Computed values

Ta2VB4 [Immm, no. 71] was studied in r2SCAN meta-GGA, where its enthalpy of formation equals -0.80 eV per atom. Within HSE06+BSE, ordered K0.5Li0.5BO2 [I-4, no. 82] is found to have a binding energy of the first direct exciton of 0.825 eV and a refractive index at 589 nm including excitonic effects of 1.792. Within r2SCAN meta-GGA, ScNi2Ge [Cmcm, no. 63] is found to have a lightness in the CIE L*a*b* color space of 76, an a* value of 0.00, a b* (CIELAB color) of -1 and a chroma (C*ab) of 1. Within HSE06 hybrid DFT, AgInSn [R-3m, no. 166] (in the AgAuSn lattice) is found to have a computed energy band gap of 0.00 eV.